Computed values

Hf₄AlGe in P4/mcc / r2SCAN / volume of the conventional unit cell: 236.4 Å³ / number of formula units Z: 2
SbO2F in P4/mmm / CHGNet 0.3.0 (machine-learned potential) / volume of the conventional unit cell (Z = 1): 61.77 Å³
SrMn₂As₂ in P3̄m1 / r2SCAN / volume of the conventional unit cell (Z = 1): 116.1 Å³
In3GaSe4 in I-42m / PBE / volume of the conventional unit cell (16 atoms): 458.6 Å³
Fe₂CoPd₉ in P4/mmm / PBEsol / volume of the conventional unit cell: 166.7 Å³ / number of formula units Z: 1 / volume per atom: 13.89 Å³
Ni₁₂Cu₂Al₁₃Ge₂ in P3̄m1 / r2SCAN / volume of the conventional unit cell: 353.8 Å³ / number of atoms in the cell: 29
GaAl2 in P-3m1 / PBEsol / volume of the conventional unit cell (Z = 1): 50.02 Å³
AcAgSb₂ in Imm2 / r2SCAN / volume of the conventional unit cell (16 atoms): 461.8 Å³
ordered Hf₀.₅Zr₀.₅Cl₄ in P2 / PBE+D3(BJ) (remark: doubtful) / volume of the conventional unit cell (10 atoms): 274.1 Å³
Co₃NCl₂I in Pm / rVV10 (remark: doubtful) / volume of the conventional unit cell: 131.3 Å³ / number of atoms in the cell: 7 / volume per atom: 18.75 Å³
Mg₄MnO₅ in R3̄m / r²SCAN+U / volume of the conventional unit cell (hexagonal axes, Z = 3): 288.9 Å³
AgGaSTe in I2₁2₁2₁ / optB88-vdW / volume of the conventional unit cell (16 atoms): 419.2 Å³ / volume per atom: 26.20 Å³